the Ti2Pd/3C-SiC (110) metal-semiconductor junction was studied in r²SCAN, where its γ_int equals 0.87 J m⁻².
the IrO2/β-Ga2O3 (001) metal-semiconductor junction was studied in r²SCAN, where its γ_int equals 1.70 J m⁻².
Within r²SCAN, the ZrB2/O-terminated diamond (110) metal-semiconductor junction is found to have a γ_int of -1.44 J m⁻².
the Ni3Si/GaN (10-10) metal-semiconductor junction was studied in r²SCAN, where its γ_int equals 1.97 J m⁻².
Within r²SCAN, the HfSi2/AlGaSb2 (110) metal-semiconductor junction is found to have a γ_int of 0.79 J m⁻².
Within r²SCAN, the HfGe2/AlSb (001) metal-semiconductor junction is found to have a γ_int of 0.832 J m⁻².